DFT results

## hexagonal YMn6Sn3SiGe2 in P-6m2, hexagonal
PBE results
conventional cell volume (13 atoms): 206.3 Å³